Crystal; Space group; System; Functional; Remark; Result
CaWO4; I41/a; Li on Ca's site; r²SCAN with HSE06 band edges; -; emission width at 300 K (electron capture at charge 0) 0.69 eV
HfKS₂F; P2₁/m; Hf monovacancy (V(Hf)); r²SCAN with HSE06 band edges; -; emission width at 300 K (hole capture at charge -4) 0.36 eV
WMg₃O₆; R3̄; O monovacancy (V(O)), crystallographic site 18f, atomic coordinates (0.02, 0.2, 0.4); r²SCAN with HSE06 band edges; further charges may be stable; emission width at 300 K (hole capture at charge +1) 0.78 eV
DyRbO₂; R3̄m; antisite Dy on the Rb sublattice (Dy(Rb)); r²SCAN with HSE06 band edges; further charges may be stable; emission width at 300 K (hole capture at charge +1) 0.66 eV
CdMgTe₂; R3m; native Cd interstitial (Cdᵢ); r²SCAN+rVV10 with HSE06 band edges; further charges may be stable; emission width at 300 K (hole capture at charge +1) 0.31 eV
wurtzite GaN; P63mc; Mo on Ga's site; HSE06; further charges may be stable; emission width at 300 K (electron capture at charge +2) 0.57 eV
Na₂CaP₂S₆·8H₂O; C2/c; F substituting for O (F(O)), crystallographic site 8f, atomic coordinates (0.01, 0.04, 0.65); r²SCAN+rVV10 with HSE06 band edges; -; emission width at 300 K (hole capture at charge 0) 0.73 eV
KZn₂BO₃Cl₂; R32; S substituting for Cl (S(Cl)); r²SCAN with HSE06 band edges; -; emission width at 300 K (hole capture at charge -1) 0.54 eV
Sn₂ZnBeAs₄; I4̄; Sb substituting for Sn (Sb(Sn)), 2d position, fractional coordinates 0, 0.5, 0.75; r²SCAN with HSE06 band edges; -; emission width at 300 K (hole capture at charge 0) 0.21 eV
4H-SiC; P63mc; Ba on Si's site, site 2a at 0 0 0; HSE06; -; emission width at 300 K (electron capture at charge 0) 0.41 eV
VTaO₅; P2₁/c; H interstitial (Hᵢ); r²SCAN with HSE06 band edges; further charges may be stable; emission width at 300 K (hole capture at charge 0) 0.73 eV
double perovskite NbInBa₂O₆; -; K substituting for Ba (K(Ba)); r²SCAN with HSE06 band edges; -; emission width at 300 K (electron capture at charge 0) 0.62 eV
Hf₂N₂S; Immm; native N interstitial (Nᵢ); r²SCAN with HSE06 band edges; -; emission width at 300 K (electron capture at charge 0) 0.48 eV
double perovskite MoMgSr₂O₆; I4/m; antisite Mo on the Mg sublattice (Mo(Mg)); r²SCAN with HSE06 band edges; further charges may be stable; emission width at 300 K (hole capture at charge +3) 0.72 eV
HfO₂; Pca2₁; P substituting for O (P(O)), crystallographic site 4a located at 0.13, 0.43, 0.36; r²SCAN with HSE06 band edges; further charges may be stable; emission width at 300 K (hole capture at charge -1) 0.60 eV
K2TeI6; P21/c; Ba on K's site; r²SCAN+rVV10 with HSE06 band edges; further charges may be stable; emission width at 300 K (hole capture at charge 0) 0.44 eV